Computed values

[r2SCAN] tetragonal Ca5Ge3H (I4/mcm): root-mean-square displacement of Ca along one axis at 0 K = 0.056 Å, root-mean-square displacement of Ge along one axis at 0 K = 0.046 Å, root-mean-square displacement of H along one axis at 0 K = 0.144 Å
[r2SCAN] monoclinic KEuSiS4 (P2_1): root-mean-square displacement of K along one axis at 0 K = 0.073 Å, root-mean-square displacement of Eu along one axis at 0 K = 0.039 Å, root-mean-square displacement of Si along one axis at 0 K = 0.051 Å, root-mean-square displacement of S along one axis at 0 K = 0.058 Å
[r2SCAN] monoclinic Dy2O3 (C2/m): root-mean-square displacement of Dy along one axis at 0 K = 0.030 Å, root-mean-square displacement of O along one axis at 0 K = 0.056 Å
[r2SCAN+rVV10] trigonal Ba3Se2S (P-3m1): root-mean-square displacement of Ba along one axis at 0 K = 0.040 Å, root-mean-square displacement of Se along one axis at 0 K = 0.046 Å, root-mean-square displacement of S along one axis at 0 K = 0.058 Å
[r2SCAN] trigonal SrIr2P2 (P3_221): root-mean-square displacement of Sr along one axis at 0 K = 0.040 Å, root-mean-square displacement of Ir along one axis at 0 K = 0.028 Å, root-mean-square displacement of P along one axis at 0 K = 0.042 Å
[r2SCAN] hexagonal Ba3SrNb2O9 (P6_3/m): root-mean-square displacement of Ba along one axis at 0 K = 0.041 Å, root-mean-square displacement of Sr along one axis at 0 K = 0.038 Å, root-mean-square displacement of Nb along one axis at 0 K = 0.035 Å, root-mean-square displacement of O along one axis at 0 K = 0.067 Å
[r2SCAN+rVV10] Rb2AgBr3 (Pnma): root-mean-square displacement of Rb along one axis at 0 K = 0.056 Å, root-mean-square displacement of Ag along one axis at 0 K = 0.056 Å, root-mean-square displacement of Br along one axis at 0 K = 0.056 Å
[r2SCAN+rVV10] rhombohedral Na3Tl3CaI8 (R-3m): root-mean-square displacement of Na along one axis at 0 K = 0.080 Å, root-mean-square displacement of Tl along one axis at 0 K = 0.049 Å, root-mean-square displacement of Ca along one axis at 0 K = 0.060 Å, root-mean-square displacement of I along one axis at 0 K = 0.051 Å
[r2SCAN] cubic Mg3NF3 (Pm-3m): root-mean-square displacement of Mg along one axis at 0 K = 0.050 Å, root-mean-square displacement of N along one axis at 0 K = 0.050 Å, root-mean-square displacement of F along one axis at 0 K = 0.060 Å
[r2SCAN] monoclinic RuSbO4 (P2_1/c): root-mean-square displacement of Ru along one axis at 0 K = 0.028 Å, root-mean-square displacement of Sb along one axis at 0 K = 0.027 Å, root-mean-square displacement of O along one axis at 0 K = 0.052 Å
[r2SCAN] rhombohedral K2Sm2IrO7 (R-3c): root-mean-square displacement of K along one axis at 0 K = 0.057 Å, root-mean-square displacement of Sm along one axis at 0 K = 0.033 Å, root-mean-square displacement of Ir along one axis at 0 K = 0.027 Å, root-mean-square displacement of O along one axis at 0 K = 0.060 Å
[r2SCAN] cubic La3Ga5O12 (Ia-3d): root-mean-square displacement of La along one axis at 0 K = 0.032 Å, root-mean-square displacement of Ga along one axis at 0 K = 0.036 Å, root-mean-square displacement of O along one axis at 0 K = 0.054 Å
[r2SCAN] orthorhombic Sr2PbO4 (Pbam): root-mean-square displacement of Sr along one axis at 0 K = 0.039 Å, root-mean-square displacement of Pb along one axis at 0 K = 0.029 Å, root-mean-square displacement of O along one axis at 0 K = 0.058 Å
[r2SCAN+rVV10] orthorhombic ordered ZrSe0.5S1.5 (Pmn2_1): root-mean-square displacement of Zr along one axis at 0 K = 0.042 Å, root-mean-square displacement of Se along one axis at 0 K = 0.042 Å, root-mean-square displacement of S along one axis at 0 K = 0.050 Å
[r2SCAN] Rb2PtC2 (P-3m1): root-mean-square displacement of Rb along one axis at 0 K = 0.057 Å, root-mean-square displacement of Pt along one axis at 0 K = 0.038 Å, root-mean-square displacement of C along one axis at 0 K = 0.064 Å
[r2SCAN] 1:2 ordered perovskite Ba3ZnTa2O9: root-mean-square displacement of Ba along one axis at 0 K = 0.035 Å, root-mean-square displacement of Zn along one axis at 0 K = 0.043 Å, root-mean-square displacement of Ta along one axis at 0 K = 0.026 Å, root-mean-square displacement of O along one axis at 0 K = 0.058 Å
[r2SCAN] La3MnGaS7 (P63): root-mean-square displacement of La along one axis at 0 K = 0.038 Å, root-mean-square displacement of Mn along one axis at 0 K = 0.050 Å, root-mean-square displacement of Ga along one axis at 0 K = 0.043 Å, root-mean-square displacement of S along one axis at 0 K = 0.053 Å
[r2SCAN] K2(HF)4(HF2)F (P21/c): root-mean-square displacement of K along one axis at 0 K = 0.066 Å, root-mean-square displacement of H along one axis at 0 K = 0.132 Å, root-mean-square displacement of F along one axis at 0 K = 0.084 Å
[r2SCAN+rVV10] Tl2SiS3 (P-1): root-mean-square displacement of Tl along one axis at 0 K = 0.048 Å, root-mean-square displacement of Si along one axis at 0 K = 0.052 Å, root-mean-square displacement of S along one axis at 0 K = 0.061 Å
[r2SCAN] Suzuki-type Na6CdCl8: root-mean-square displacement of Na along one axis at 0 K = 0.074 Å, root-mean-square displacement of Cd along one axis at 0 K = 0.046 Å, root-mean-square displacement of Cl along one axis at 0 K = 0.062 Å
[r2SCAN] G-phase Ta6Co16Si7: root-mean-square displacement of Ta along one axis at 0 K = 0.029 Å, root-mean-square displacement of Co along one axis at 0 K = 0.036 Å, root-mean-square displacement of Si along one axis at 0 K = 0.043 Å
[r2SCAN] orthorhombic AgPdInO4 (Imma): root-mean-square displacement of Ag along one axis at 0 K = 0.044 Å, root-mean-square displacement of Pd along one axis at 0 K = 0.030 Å, root-mean-square displacement of In along one axis at 0 K = 0.035 Å, root-mean-square displacement of O along one axis at 0 K = 0.053 Å
[r2SCAN] hexagonal Hf3Cu4Ge2 (P-62m): root-mean-square displacement of Hf along one axis at 0 K = 0.030 Å, root-mean-square displacement of Cu along one axis at 0 K = 0.042 Å, root-mean-square displacement of Ge along one axis at 0 K = 0.036 Å
[r2SCAN] monoclinic Ca3Ce2ZrN6 (C2/m): root-mean-square displacement of Ca along one axis at 0 K = 0.046 Å, root-mean-square displacement of Ce along one axis at 0 K = 0.030 Å, root-mean-square displacement of Zr along one axis at 0 K = 0.035 Å, root-mean-square displacement of N along one axis at 0 K = 0.060 Å
[r2SCAN] hexagonal Dy3NiGaSe7 (P6_3): root-mean-square displacement of Dy along one axis at 0 K = 0.037 Å, root-mean-square displacement of Ni along one axis at 0 K = 0.049 Å, root-mean-square displacement of Ga along one axis at 0 K = 0.042 Å, root-mean-square displacement of Se along one axis at 0 K = 0.042 Å
[r2SCAN] MgPdPt2O6 (Cmmm): root-mean-square displacement of Mg along one axis at 0 K = 0.057 Å, root-mean-square displacement of Pd along one axis at 0 K = 0.030 Å, root-mean-square displacement of Pt along one axis at 0 K = 0.024 Å, root-mean-square displacement of O along one axis at 0 K = 0.049 Å
[r2SCAN] cubic NbPtGa (F-43m): root-mean-square displacement of Nb along one axis at 0 K = 0.032 Å, root-mean-square displacement of Pt along one axis at 0 K = 0.027 Å, root-mean-square displacement of Ga along one axis at 0 K = 0.039 Å
[r2SCAN+U] La5Mo2O12 (P1): root-mean-square displacement of La along one axis at 0 K = 0.032 Å, root-mean-square displacement of Mo along one axis at 0 K = 0.033 Å, root-mean-square displacement of O along one axis at 0 K = 0.058 Å
[r2SCAN] M-fergusonite PrNbO4: root-mean-square displacement of Pr along one axis at 0 K = 0.032 Å, root-mean-square displacement of Nb along one axis at 0 K = 0.034 Å, root-mean-square displacement of O along one axis at 0 K = 0.059 Å
[r2SCAN] eta-Nb3Fe3N (Fd-3m): root-mean-square displacement of Nb along one axis at 0 K = 0.034 Å, root-mean-square displacement of Fe along one axis at 0 K = 0.039 Å, root-mean-square displacement of N along one axis at 0 K = 0.050 Å
[r2SCAN] tetragonal Th3Ge2 (P4/mbm): root-mean-square displacement of Th along one axis at 0 K = 0.031 Å, root-mean-square displacement of Ge along one axis at 0 K = 0.041 Å
[r2SCAN] tetragonal BaRhGe3 (I4mm): root-mean-square displacement of Ba along one axis at 0 K = 0.036 Å, root-mean-square displacement of Rh along one axis at 0 K = 0.036 Å, root-mean-square displacement of Ge along one axis at 0 K = 0.044 Å